Calculated properties

HfWIn4 (space group F-43m) was studied in r²SCAN, where its density equals 10.90 g/cm³, its mean distance to the nearest neighbour equals 2.968 Å, its lattice constant a equals 7.940 Å and its mean distance from the In site to its 6 nearest neighbours equals 2.807 Å. SrMgAg (space group Pnma) was studied in r²SCAN, where its density equals 4.37 g/cm³, its energy above competing phases equals -4 meV/atom, its cohesive energy equals 2.36 eV/atom and its states at Fermi level equals 0.57 per eV per atom. Cs4SnPbSb4 (space group I222) was studied in HSE06, where its density equals 4.568 g/cm³, its mean distance to the nearest neighbour equals 3.300 Å, its lattice constant a equals 7.628 Å, its lattice constant b equals 8.178 Å, its lattice constant c equals 15.67 Å and its mean distance from Sn to its 4 nearest neighbours equals 2.846 Å. Within r2SCAN+rVV10, amorphous Si₂₄.₁Al₁₀B₆O₃₄.₇N₂₅.₁ (remark: a learned potential made the glass) is found to have a density of 2.703 g/cm³, a Young's modulus of 134.554 GPa, a mean coordination of the cations of 3.883, a mean bond length of 1.693 Å and a formation energy of -2.081 eV/atom. trigonal Mg₄Re₂Te₃O₂₀ (space group P3̄) was studied in r2SCAN+rVV10, where its density equals 5.52 g/cm³ and its cohesive energy equals 4.83 eV/atom. cubic Y₃BiMgSe₃ (space group Pm3̄m) was studied in PBEsol, where its density equals 6.08 g/cm³, its energy above competing phases equals 123 meV/atom and its states at Fermi level equals 0.38 per eV per atom. Within r²SCAN, orthorhombic Co₂Rh₃Ge₃ (space group Pbam) is found to have a density of 9.97 g/cm³, an energy above competing phases of 160 meV/atom, a cohesive energy of 4.94 eV/atom and a states at Fermi level of 0.48 per eV per atom. Within r²SCAN, Zn4Si2O7(OH)2·H2O (space group Imm2) is found to have a density of 3.48 g/cm³. In the lab, Zn4Si2O7(OH)2·H2O (Imm2) shows a density of 3.45 g/cm³ (hemimorphite, specific gravity). hexagonal MnCo₇ (space group P6̄m2) was studied in PBEsol (remark: doubtful), where its density equals 9.441 g/cm³, its mean distance to the nearest neighbour equals 2.420 Å, its lattice constant a equals 4.920 Å, its lattice constant c equals 3.922 Å and its mean distance from the Mn site to its 12 nearest neighbours equals 2.443 Å. Within r²SCAN, AlC2P (space group Pmc21) is found to have a density of 3.24 g/cm³, an energy above competing phases of 284 meV/atom and a cohesive energy of 5.64 eV/atom. rhombohedral CuVMo₃S₈ (space group R3m) was studied in r²SCAN, where its density equals 4.79 g/cm³, its energy above competing phases equals 104 meV/atom and its cohesive energy equals 4.63 eV/atom. Within PBEsol, trigonal NdAlSi₂ (space group P3̄m1) is found to have a density of 4.728 g/cm³, a mean distance to the nearest neighbour of 2.577 Å, a lattice constant a of 4.093 Å, a lattice constant c of 11.01 Å and a mean distance from the Nd site to its 12 nearest neighbours of 3.175 Å.